formula  theory  remark  result
film of Na₂PtO₂(001) (Immm) on CrN(100) (Fm3̄m)  r²SCAN+rVV10  -  work of separation 1.01 J/m2; shortest interatomic distance across the interface 2.14 Å; potential step due to the interface dipole -2.18 eV
film of WSe₂(0001) (P6₃/mmc) on AlGa₃N₄(010) (Cm) [wurtzite (11-20)]  r²SCAN+rVV10  -  work of separation 0.38 J/m2; shortest interatomic distance across the interface 3.10 Å; potential step due to the interface dipole -0.32 eV
Pnma Co2Si(100) on P63/mmc Lu(10-10)  r²SCAN+rVV10  -  work of separation 4.50 J/m2; shortest interatomic distance across the interface 2.34 Å; V_CPD 0.399 eV
film of CaCd₂P₂(101̄1) (P3̄m1) on Cu₃PSe₄(010) (Pmn2₁)  r²SCAN+rVV10  -  work of separation 0.602 J/m2; shortest interatomic distance across the interface 2.18 Å; potential step due to the interface dipole -0.680 eV
film of MoP(101̄0) (P6̄m2) on Ba₃As₁₄(001) (P2₁/c)  r²SCAN+rVV10  this method failed a lab check: work of separation  work of separation 0.58 J/m2
film of CdSnAs₂(101) (I4̄2d) on CdSnP₂(101) (I4̄2d), lattice match 3  r²SCAN+rVV10  -  work of separation 1.52 J/m2; shortest interatomic distance across the interface 2.53 Å; interface dipole barrier -0.10 eV
film of BaZrO₃(110) (Pm3̄m) on Ca₂Ta₂O₇(110) (Fd3̄m)  r²SCAN+rVV10  -  work of separation 1.26 J/m2; shortest interatomic distance across the interface 1.96 Å; potential step due to the interface dipole 0.434 eV
F-43m GaP(110) on I-42d ZnGeP2(110)  r²SCAN+rVV10  -  work of separation 2.06 J/m2; shortest interatomic distance across the interface 2.32 Å; potential step due to the interface dipole -0.0729 eV
film of AuBr(001) (P4₂/ncm) on BaTiO₃(100) (P4mm)  r²SCAN+rVV10  -  work of separation 0.444 J/m2; shortest interatomic distance across the interface 2.85 Å; potential step due to the interface dipole 1.44 eV
film of Al(100) (Fm3̄m) on NiAs(101̄1) (P6₃/mmc), lattice match 3  r²SCAN+rVV10  -  work of separation 2.60 J/m2; shortest interatomic distance across the interface 2.29 Å; V_CPD -0.408 eV
C49-type TiSi₂(111)–CuAu(101) interface  r²SCAN+rVV10  -  work of separation 2.30 J/m2; work of adhesion (limited to the metal's work of cohesion) 2.30 J/m2; contact angle 51 degrees; interfacial distance 1.69 Å
film of WS₂(0001) (P6₃/mmc) on InP(111)B (F4̄3m)  r²SCAN+rVV10  -  work of separation 0.257 J/m2; shortest interatomic distance across the interface 3.44 Å; potential step due to the interface dipole -0.268 eV
film of Al(111) (Fm3̄m) on LiPb(011̄2) (R3̄m)  r²SCAN+rVV10  -  work of separation 1.26 J/m2; shortest interatomic distance across the interface 2.94 Å; V_CPD 0.292 eV
film of Bi₂Se₃O₁₀(100) (C2/c) on Si(100) (Fd3̄m)  r²SCAN+rVV10  -  work of separation 2.11 J/m2; shortest interatomic distance across the interface 1.63 Å; potential step due to the interface dipole 0.755 eV
film of Mg(0001) (P6₃/mmc) on FeCo(110) (Pm3̄m)  r²SCAN+rVV10  -  work of separation 2.59 J/m2; shortest interatomic distance across the interface 2.51 Å; V_CPD -1.14 eV
film of W(100) (Im3̄m) on GaN(101̄0) (P6₃mc)  r²SCAN+rVV10  this method failed a lab check: work of separation  work of separation 3.44 J/m2